First-principles data

Calculations on ErMoB3 (P21/m) with DFT (r2SCAN) yield a CIE L* of 75, a color coordinate a* of -2, a CIELAB b* of 4 and a chroma in the CIE L*a*b* colour space of 5.